Calculated properties

| Crystal | Symmetry | Case | Method | Remark | Result |
|---|---|---|---|---|---|
| ordered CaHf0.5Zr0.5O3 | P21/c | Ca-site vacancy, under the most favorable growth conditions for the defect | r2SCAN with HSE06 band edges | further charges may be stable | defect formation energy ΔH_D,q (q = +2, E_F = E_V) 1.60 eV; defect formation energy ΔH_D,q (q = +1, E_F = E_V) 2.88 eV; defect formation energy ΔH_D,q (q = 0, E_F = E_V) 4.13 eV; defect formation energy ΔH_D,q (q = -1, E_F = E_V) 5.00 eV; defect formation energy ΔH_D,q (q = -2, E_F = E_V) 6.30 eV |
| Sr4SbPO | I4mm | - | HSE06 + SOC | - | Seebeck coefficient S_a of the undoped material at 900 K -280 μV K⁻¹; Seebeck coefficient S_c of the undoped material at 900 K -901 μV K⁻¹ |
| AgIn3 intermetallic | P4/mmm | - | r²SCAN | - | density of states at the Fermi level 0.36 per eV per atom |
| L12 VIr3(111) deposited on tetragonal Sr3SiO5(110) | - | - | r2SCAN+rVV10 | this method failed a lab check: work of separation | work of separation 1.49 J/m² |
| MnAg5 | Cmmm | - | AM05 | doubtful: it includes the strain energy of another functional's geometry | enthalpy of formation 0.15 eV per atom |
| Cs2CaMgAg2S4 | C222 | - | SevenNet-0+D3(BJ) (machine-learned potential) | - | minimum optical phonon frequency ω_min at the Γ point (imaginary modes negative) 27.54 1/cm |
| RbKAsH | Cm | - | r2SCAN+rVV10 | - | enthalpy of formation -0.45 eV per atom |
| LaPd3Al2 intermetallic | Cmcm | - | r²SCAN | - | Drude plasma frequency 3.80 eV; rms band velocity at the Fermi level 4.64 ×10⁵ m/s; ρλ 17.0 ×10⁻¹⁶ Ω m²; minimum unscreened plasma frequency 2.99 eV; maximum plasma frequency 4.26 eV; ρλ along the most favorable axis 14.2 ×10⁻¹⁶ Ω m² |
| YMg4In2 intermetallic | P42/mnm | - | r²SCAN | - | imaginary part of the interband dielectric function at 3 eV 15; imaginary part of the interband dielectric function at 5 eV 3.5 |
| non-crystalline SiC0.367N0.3 (2.381 g/cm3) | - | - | r2SCAN with HSE06's shift | a learned potential made the glass; this method failed a lab check: refractive index | refractive index at 633 nm 3.178 |
| lanthanum manganese iron germanide (LaMnFeGe2) | I-4m2 | - | r²SCAN | - | G 59.0 GPa; Young's modulus E 144 GPa; lateral contraction ratio ν 0.22; crystallographic density D_x 6.93 g/cm^3; bulk modulus 86.0 GPa; universal anisotropy index A^U 0.25 |
| thorium arsenide (ThAs) | Fm-3m | (110) slab, top layer half a layer of ThAs, then ThAs | r2SCAN+rVV10 | - | γ_surf 1.53 J/m² |